Sr3MnSn2O9 [P-3m1], (10-10) slab, top layer half a layer of O, then SrMnO, from the bulk band edges
functional: HSE06
surface ionization energy: 6.99 eV

C12H8CoN2O6 [C2/c], (001) surface, ending in C over HN, from the bulk band edges
functional: r2SCAN+rVV10
surface ionization energy: 5.26 eV

Ag2InGaTe4 [I-4], (001) slab, top layer half a layer of AgGa, then 2 Te, from the bulk band edges
functional: HSE06
surface ionization energy: 4.80 eV

KZnPO4 [Pna21], (100) surface, ending in half a plane of K over O, Zn, PO, 2 O, 2 O, PO, Zn, O, 2 K and O, from the bulk band edges
functional: r²SCAN
surface ionization energy: 5.90 eV